At the r2SCAN level, cubic FeMn in Pm-3m, No. 221 (remark: doubtful) shows a cell volume per atom of 12 Å^3/atom. At the r2SCAN level, monoclinic Li2Sc(HPO4)(PO4) in P21, No. 4 shows a cell volume per atom of 11 Å^3/atom. At the r2SCAN level, Rh2InGe in Pmmn shows a cell volume per atom of 17 Å^3/atom. According to r2SCAN, orthorhombic CrGe3 in Pmma, No. 51 (no spin) has a cell volume per atom of 20 Å^3/atom. According to r²SCAN+SOC, trigonal In2B4As3Bi3 in P3m1, No. 156 has a cell volume per atom of 22 Å^3/atom. At the r2SCAN level, CaCuP2 in Fmm2 shows a cell volume per atom of 18 Å^3/atom. At the PET-OMat-S (machine-learned potential) level, TiZrN2 in C2/m shows a cell volume per atom of 11 Å^3/atom. According to r2SCAN, hexagonal Hf5ZrN6 in P63/mmc, No. 194 has a cell volume per atom of 12 Å^3/atom.